With r²SCAN+U, scaled to measurement, we obtain for Mg5Se4S (Cmc21) (ion: Mn2+) an energy of Mn²⁺'s emission from r2SCAN+U of 2.381 eV.